First-principles data

TeMoSe6 (Pmm2) by PBE => cell volume V (8 atoms) 284.3 Å³
Na2Ge2Se5 (P21/c) by vdW-DF-C09 => cell volume V (72 atoms) 2022 Å³
K2Hg7 (P-3m1) by r²SCAN => unit-cell volume 264.8 Å³, number of formula units Z 1, volume per atom 29.42 Å³
Cd3SnZnTe5 (R3m) by PBEsol => conventional cell volume (hexagonal axes) 802.4 Å³, number of atoms in the cell 30, volume per atom 26.75 Å³
La2ZnS4 (P2_1/m) by r²SCAN => cell volume V (Z = 2) 332.4 Å³
Na4Cl3Br (Pm-3m) by vdW-DF-cx => conventional cell volume 191.3 Å³, number of formula units Z 1, volume per atom 23.92 Å³
Mg3AsP (R-3) by HSE06+D3 => unit cell volume (hexagonal axes) 609.9 Å³, number of formula units Z 6
FePt5 (Cmmm) by r2SCAN+rVV10 => conventional cell volume 176.8 Å³, number of atoms in the cell 12
ordered ZnSn0.5Ge0.5N2 (Pc) by PBE+D3(BJ) => volume of the unit cell 202.8 Å³, number of atoms in the cell 16, volume per atom 12.67 Å³
Bi3IBr (C2/m) by r2SCAN+rVV10 => unit cell volume 740.2 Å³, number of atoms in the cell 20
InGa2Al3Se3S3 (P31m) by PET-MAD-S 1.6+D3(BJ) (machine-learned potential) => volume of the conventional unit cell (12 atoms) 283.5 Å³
SrCaAuSb (F-43m) by MACE-MPA-0 (machine-learned potential) => unit cell volume 464.0 Å³, number of formula units Z 4